Calculated properties

Task: estimate the DFT-PBE result for SrAg2Sn2 (I4/mmm).
Answer: unit-cell volume (10 atoms) 263.7 Å³ and volume per atom 26.37 Å³

Task: estimate the DFT-r2SCAN result for In$_{4}$GaP$_{4}$Sb (Imm2, no. 44).
Answer: unit-cell volume 523.6 Å³, number of formula units Z 2 and volume per atom 26.18 Å³